Computed values

r²SCAN+rVV10 gives As₇Rb₄Zn₇ in Cmcm a unit cell volume of 1783 Å³ and a number of formula units Z of 4.
DFT (PBEsol) gives Ga₄Pt₂ScSr in Amm2 a unit cell volume (16 atoms) of 291.3 Å³.
DFT (r2SCAN) gives NiSiP2 in Immm a unit cell volume (Z = 8) of 480.0 Å³.
PET-OMat-S (machine-learned potential) predicts that AgScTe₂ in P3̄m1 has a cell volume V of 106.4 Å³ and a number of atoms in the cell of 4.
DFT (r2SCAN) predicts that tetragonal zircon bismuth vanadate has a unit cell volume (24 atoms) of 343.7 Å³.
DFT (r2SCAN) predicts that Hg₃Sr in P6₃/mmc has a unit cell volume (Z = 2) of 217.8 Å³ and a volume per atom of 27.23 Å³.
PBE+D3(BJ) predicts that BiCaFS₂ in P4/nmm has a unit cell volume of 211.7 Å³ and a number of formula units Z of 2.
B3LYP predicts that ordered BaAgAs₀.₅Sb₀.₅ in P6̄m2 has a volume of the unit cell of 189.7 Å³ and a number of atoms in the cell of 6.
DFT (r2SCAN) gives AgIn₂O₄Rb in P6₃/mmc a unit-cell volume of 242.4 Å³, a number of atoms in the cell of 16 and a volume per atom of 15.15 Å³.
hybrid DFT (HSE06) predicts that CsMgScSe₃ in Cmcm has a cell volume V of 714.2 Å³, a number of atoms in the cell of 24 and a volume per atom of 29.76 Å³.
DFT (PBE) predicts that CoIrNiRuSi₈ in P2/m has a unit cell volume (Z = 1) of 170.8 Å³.
r²SCAN+rVV10 predicts that LiCaAs in Pnma has a cell volume of 242.6 Å³, a number of atoms in the cell of 12 and a volume per atom of 20.22 Å³.
PET-OMAD-S (machine-learned potential) predicts that CuZn in P4/mmm has a unit cell volume of 24.60 Å³ and a number of formula units Z of 1.
LAK predicts that CKNS in Pbcm has a unit cell volume (16 atoms) of 326.3 Å³.
revPBE gives wurtzite lithium chloride a unit cell volume (Z = 2) of 89.01 Å³.
DFT (r2SCAN) gives AgLi₅S₆Se₂V₂ in Cm a unit cell volume (Z = 2) of 851.1 Å³.